DFT results

Within LDA, Ba$_{2}$Cu$_{3}$O$_{4}$Cl$_{2}$ (space group I4/mmm, tetragonal) is found to have a cell volume V (22 atoms) of 398.2 Å³ and a volume per atom of 18.10 Å³.
Ti3GaB4 (space group Pmmm) was studied in PBEsol, where its unit-cell volume equals 79.91 Å³, its number of atoms in the cell equals 8 and its volume per atom equals 9.989 Å³.
argutite (GeO$_{2}$) was studied in PBEsol, where its volume of the conventional unit cell (6 atoms) equals 56.55 Å³.
Within PBEsol+D3(BJ), Li$_{10}$N$_{3}$Br (space group P-6m2, hexagonal) is found to have a unit cell volume of 174.9 Å³, a number of atoms in the cell of 14 and a volume per atom of 12.49 Å³.
Within LDA, Na2W2O7 (space group Cmce) is found to have a volume of the conventional unit cell of 1201 Å³ and a number of formula units Z of 8.
SrLaPt$_{2}$Sb$_{2}$ (space group P-3m1, trigonal) was studied in SevenNet-l3i5 (machine-learned potential), where its unit cell volume (6 atoms) equals 159.8 Å³.
Within HSE06, K$_{3}$MnCl$_{5}$ (space group I4/mcm, tetragonal) is found to have a unit cell volume (36 atoms) of 1065 Å³.
Within rVV10, Bi$_{2}$P$_{2}$Te$_{4}$I$_{3}$Br (space group Cm, monoclinic) is found to have a unit-cell volume (24 atoms) of 836.8 Å³ and a volume per atom of 34.87 Å³.
TiNiS$_{2}$ (space group Imm2, orthorhombic) was studied in MACE-MPA-0 (machine-learned potential), where its unit cell volume equals 237.6 Å³, its number of atoms in the cell equals 16 and its volume per atom equals 14.85 Å³.
Within r2SCAN, LaRhSi$_{2}$As (space group I4mm, tetragonal) is found to have a cell volume V (Z = 2) of 187.8 Å³.
Ga$_{2}$Al$_{3}$As$_{4}$Sb (space group R3m, rhombohedral) was studied in PET-MAD-S 1.6 (machine-learned potential), where its unit cell volume (hexagonal axes, 30 atoms) equals 720.6 Å³.
YSc2In3S6 (space group C2/m) was studied in SevenNet-0 (machine-learned potential), where its cell volume equals 577.7 Å³ and its number of formula units Z equals 2.
ZrPt$_{5}$Cu$_{2}$ (space group I4/mmm, tetragonal) was studied in r2SCAN, where its cell volume (16 atoms) equals 237.9 Å³.
Within r2SCAN, CsCl-type RbBr (space group Pm-3m) is found to have a unit-cell volume (2 atoms) of 70.43 Å³.
LuNi$_{2}$B$_{2}$C (space group I4/mmm, tetragonal) was studied in SCAN, where its volume of the unit cell (Z = 2) equals 123.6 Å³.
CaNiPN (space group P4/nmm, tetragonal) was studied in r2SCAN, where its cell volume equals 107.5 Å³ and its number of atoms in the cell equals 8.